DFT results

Q: What does r2SCAN give for Ca5Ti2N6 in P-1?
A: The elastic tensor component C11 is 204 GPa, the elastic tensor component C12 is 59.7 GPa, the elastic tensor component C13 is 47.9 GPa, the elastic tensor component C22 is 183 GPa, the elastic tensor component C23 is 63.2 GPa and the elastic tensor component C33 is 149 GPa.

Q: What does BLYP give for InGeP in P3m1?
A: The density of states within about 0.2 eV of the Fermi energy is 0.313 states/eV per atom and the Fermi velocity averaged over the Fermi surface is 9.288 10⁵ m/s.

Task: estimate the r2SCAN result for Ca2CuRhO6 in P21/c.
Answer: formation enthalpy -1.76 eV atom⁻¹

Q: What does MACE-MPA-0 (machine-learned potential) give for TiMnGaC in P-6m2?
A: The elastic stiffness coefficient c44 is 83.84 GPa, the isotropic Poisson ratio (VRH) is 0.245, the longitudinal sound speed in the polycrystalline material is 6.269 km s⁻¹, the polycrystalline transverse sound velocity is 3.644 km s⁻¹ and the Debye temperature from elastic constants is 522.9 K.

Q: What does r²SCAN+rVV10 give for the (210) facet of Fe2RuTe3Se3 in Pmn21 (non-spin-polarized)?
A: The surface energy γ is 1.10 J/m².

Q: What does r2SCAN give for SrMgAgZn2 in Imm2?
A: The elastic tensor component C44 is 25.0 GPa, the elastic tensor component C55 is 25.4 GPa and the elastic tensor component C66 is 21.5 GPa.

Q: What does r2SCAN give for Zr6BBi2 in P-62m (remark: metallic, and in good metals electrons carry most of the heat)?
A: The ratio of bulk to shear moduli (K/G) is 1.77, the speed of sound (longitudinal) is 4.88 km s⁻¹, the shear sound velocity is 2.77 km s⁻¹, the mean sound velocity vm is 3.08 km s⁻¹, the Debye temperature θD is 330 K and the lower limit of lattice thermal conductivity is 0.75 W/(m·K).

Task: estimate the r2SCAN result for the (100) facet of ScNi4Sn in F-43m (non-spin-polarized).
Answer: surface energy γ 1.76 J/m²